Simulation summary

- CuPtO2 (space group Pmna): DFT-HSE06 electronic permittivity 6.55, refractive index 2.56, birefringence 0.176, reflectance below the gap 0.192, electronic polarisability 7.30 Å³ per formula unit
- Hf2ZrGeO8 (space group I-42m): DFT-r2SCAN electronic permittivity 4.61, ionic permittivity 18.6, refractive index 2.15, birefringence 0.072, reflectance below the gap 0.133, electronic polarisability 17.0 Å³ per formula unit
- CdZn₃O₄ (space group Pmn2₁): DFT-r2SCAN electronic permittivity 4.99, ionic permittivity 5.04, refractive index 2.23, birefringence 0.005, reflectance below the gap 0.145, electronic polarisability 13.9 Å³ per formula unit
- RbScHBP₂O₉ (space group P1̄): DFT-r2SCAN electronic permittivity 2.66, ionic permittivity 4.00, refractive index 1.63, birefringence 0.030, reflectance below the gap 0.057, electronic polarisability 15.8 Å³ per formula unit
- ZnTiSb2O6 (space group P1): DFT-r2SCAN electronic permittivity 4.99, ionic permittivity 22.4, refractive index 2.23, birefringence 0.155, reflectance below the gap 0.146, electronic polarisability 18.5 Å³ per formula unit
- BaZnZr₂N₄ (space group Cmcm): DFT-HSE06 electronic permittivity 7.75, refractive index 2.78, birefringence 0.165, reflectance below the gap 0.222, electronic polarisability 18.4 Å³ per formula unit
- NiGeF₄ (space group Pmn2₁): DFT-HSE06 electronic permittivity 2.47, refractive index 1.57, birefringence 0.019, reflectance below the gap 0.050, electronic polarisability 7.16 Å³ per formula unit
- MgSc₂MoO₆ (space group P1): r2SCAN+U and HSE06 electronic permittivity 4.32, ionic permittivity 11.7, refractive index 2.08, birefringence 0.096, reflectance below the gap 0.123, electronic polarisability 14.2 Å³ per formula unit
- copper(II) hexafluorotitanate (CuTiF₆) (space group P1̄): DFT-HSE06 electronic permittivity 2.48, refractive index 1.58, birefringence 0.036, reflectance below the gap 0.050, electronic polarisability 7.99 Å³ per formula unit
- HfZr₃O₈ (space group P1): DFT-r2SCAN electronic permittivity 4.96, ionic permittivity 19.8, refractive index 2.23, birefringence 0.064, reflectance below the gap 0.144, electronic polarisability 18.5 Å³ per formula unit
- low tridymite (silica) (space group Cc): DFT-r2SCAN electronic permittivity 2.16, lowest optical vibration at Γ 24 cm⁻¹, highest vibration at Γ, with the longitudinal shift 1275 cm⁻¹, mean frequency of the polar vibrations 543 cm⁻¹ [measured: SiO2 (α-quartz, P3121): electronic permittivity = 2.4]
- lithium zinc nitride (LiZnN) (space group F4̄3m): DFT-HSE06 electronic permittivity 5.69, refractive index 2.39, birefringence 0.000, reflectance below the gap 0.168, electronic polarisability 4.19 Å³ per formula unit
- half-Heusler ScRhTe: DFT-r2SCAN electronic permittivity 15.1, ionic permittivity 5.18, refractive index 3.88, birefringence 0.000, reflectance below the gap 0.349, electronic polarisability 12.2 Å³ per formula unit
- triplite-type Co₂(PO₄)F: r2SCAN+U and HSE06 (remark: has imaginary modes) electronic permittivity 2.98, refractive index 1.73, birefringence 0.020, reflectance below the gap 0.071, electronic polarisability 8.47 Å³ per formula unit, highest polar longitudinal frequency 1150 cm-1
- Ca₃Mn(SO₄)₂(OH)₆·3H₂O (space group P6₃/mmc): DFT-HSE06 electronic permittivity 2.63, refractive index 1.62, birefringence 0.025, reflectance below the gap 0.056, electronic polarisability 28.3 Å³ per formula unit [measured: Ca3Mn(SO4)2(OH)6(H2O)3 (despujolsite, P-62c): refractive index = 1.656 (single crystal, at 589 nm, in the basal plane)]
- MgNiGeO4 (space group Imma): r2SCAN+U and HSE06 electronic permittivity 3.61, ionic permittivity 4.64, refractive index 1.90, birefringence 0.038, reflectance below the gap 0.096, electronic polarisability 7.78 Å³ per formula unit